Computed values

| crystal | symmetry | system | functional | result |
|---|---|---|---|---|
| K3P6N11 | P4132 | S on N's site, site 12d at 0.12 0.2 0.45, in equilibrium with the phases into which the crystal would decompose | r2SCAN with HSE06 band edges | ΔHf (EF = E_VBM + Eg/2) 2.53 eV |
| trigonal ScZr3Te4(10-11) surface | P-3m1, no. 164 | - | r2SCAN+rVV10 | work function φ 3.68 eV |